DFT results

PBEsol run on Fe₃Ni₆Pd(0 1 0) in P2₁/m, monoclinic, thickness t = 8.1 Å finished: surface energy per unit area = 2.2 J/m2